DFT results

According to DFT (r2SCAN), Sc4PdAg2Al (space group R-3m) has a width of the photon-energy range with hyperbolic dispersion of 0.00 eV and an average interband contribution to Im(ε) in the 800–2500 nm range of 26.
At the r²SCAN and r²SCAN+rVV10 level, Cu2WSe4 (space group P-42m) (remark: signs depend on the cell's orientation) shows a Pockels tensor component r41 (electronic part) of -1.51 pm/V and a Pockels tensor component r63 (electronic part) of -1.09 pm/V.
According to r²SCAN+U, mullite-type YMn2O5 has an average linear thermal expansivity at T = 300 K of 7.0 ×10⁻⁶ K⁻¹, a mean CLTE, 300 K to 1000 K of 8.5 ×10⁻⁶ K⁻¹, a mean linear CTE at 300 K (full QHA) of 7.2 ×10⁻⁶ K⁻¹, a Grüneisen parameter γ at 300 K of 1.25, a thermal pressure slope αV·KT at 300 K of 3.5 MPa/K and a zero-point volume expansion of 0.75 % of volume.
At the DFT (r2SCAN) level, MgIr2Al (space group Fm-3m) shows an Im ε_inter at ħω = 0.5 eV of 20, an Im ε_inter at ħω = 0.75 eV of 5.8, an Im ε_inter at ħω = 1 eV of 2.7, an Im ε_inter at ħω = 1.25 eV of 2.3, an Im ε_inter at ħω = 1.5 eV of 3.4 and an Im ε_inter at ħω = 2 eV of 11.
At the DFT (r2SCAN) level, AuCu3-type YbSn3 shows an elastic constant C11 of 85.5 GPa, an elastic constant C12 of 40.1 GPa and an elastic constant C44 of 30.9 GPa.
At the r²SCAN+U level, CaMg30FeO32 (space group P4/mmm) shows an average Bader charge of Ca of 1.48 e, an average Bader charge of Mg of 1.74 e, an average Bader charge of Fe of 1.39 e and an average Bader charge of O of -1.72 e.
According to DFT (r2SCAN), Sc6FeS2 (space group P-62m) has an Im ε_inter at ħω = 3 eV of 11 and an Im ε_inter at ħω = 5 eV of 6.1.
According to PET-OMat-S (machine-learned potential), Ga2BP2As (space group I-4m2) (remark: without LO-TO splitting) has a top zone-centre optical mode of 622 1/cm.
At the r²SCAN+rVV10 level, ordered Hg0.5Cd0.5Se (space group Pmn21) (temp. 300 K) shows a κph ∥ a of 0.67 W/mK, a b-direction phonon thermal conductivity kph of 0.48 W/mK and a lattice thermal conductivity along the c axis of 0.57 W/mK.
At the r²SCAN+U+rVV10 level, Cs3Rb3MnCl8 (space group R-3m) shows an E_hull of 59 meV/atom and a crystallographic density Dx of 2.89 g/cm^3.
At the r²SCAN + spin-orbit coupling level, KAuH2 (space group Pnma) shows a spin splitting of the valence band of 0.00 meV, a spin-splitting parameter α of the valence band of 0.00 eV Å, a CB spin splitting of 0.00 meV and a k-linear conduction-band spin-splitting coefficient of 0.00 eV Å.
At the r²SCAN + spin-orbit coupling level, Al3AsTe3 (space group Cm) (remark: The undoped crystal's own electrons and holes change the coefficient by 10 μV/K or more up to 10¹⁹ per cm³ at 900 K, and the second set's often at heavier doping and lower temperature too. Those values hang on the gap, and on giving electrons and holes the same relaxation time. r2SCAN usually makes a gap too narrow. HSE06 gives these bands a gap of 1.13 eV) shows a Seebeck coefficient along the most conductive principal axis at 600 K without doping of 234 uV/K, a Seebeck coefficient along the most conductive principal axis at 900 K without doping of 126 uV/K, an undoped Seebeck coefficient along the second-best conducting direction at 600 K of -697 uV/K, an undoped Seebeck coefficient along the second-best conducting direction at 900 K of -536 uV/K, an undoped Seebeck coefficient along the third-best conducting direction at 600 K of -741 uV/K and an undoped Seebeck coefficient along the third-best conducting direction at 900 K of -546 uV/K.
According to r²SCAN+rVV10, BaMn2Bi2 (space group I4/mmm) has a spacing between the uppermost valence band and the next one of like spin of 0.22 eV.
At the DFT (r2SCAN) level, monoclinic Cu2GeS3 shows an implicit (volume expansion) part of the temperature derivative of the energy gap at 300 K of -0.10 meV/K, a band gap shift due to zero-point lattice expansion of -27 meV and a thermal expansion (TE) correction to the static-lattice bandgap at 300 K of -43 meV.
According to DFT (r2SCAN), Sc2Pt3Al5 (space group Cmc21) has a calculated electronic band gap of 0.00 eV.
According to r²SCAN + spin-orbit coupling, YCuSeS (space group P3m1) has a relaxation-time-normalized electrical conductivity of the undoped crystal parallel to the a axis at 900 K of 0.0026 ×10¹⁸ per Ω m s and a σc/τ (undoped, 900 K) of 0.00094 ×10¹⁸ per Ω m s.